Simulation summary

[DFT (r2SCAN)] AlAu6Si [No. 13]: cell volume (Z = 4) = 585.9 Å³
[DFT (r2SCAN)] Au2KRbSe2 [No. 164]: unit cell volume = 170.0 Å³, number of formula units Z = 1, volume per atom = 28.33 Å³